Computed values

We ran r²SCAN on the Ru-Co-Rh-Al compound Ru6CoRhAl8 in Cmmm, no. 65 and found that its mean interatomic distance between rhodium and its 8 nearest neighbouring atoms is 2.582 Å.